At the r2SCAN level, Cr2W5 (C2/m) shows a unit cell volume (Z = 2) of 206.2 Å³.
According to r2SCAN, tetragonal AgPdMg4 (P4/mmm, tetragonal) has a unit cell volume (6 atoms) of 110.5 Å³.
At the SevenNet-0 (machine-learned potential) level, orthorhombic Ag2CS3 (Cmc2_1, orthorhombic) shows a volume of the conventional unit cell (Z = 4) of 496.4 Å³.
According to r2SCAN, rhombohedral Co7Sc3B2 (R-3m, rhombohedral) has a volume of the unit cell (hexagonal axes) of 429.8 Å³ and a number of formula units Z of 3.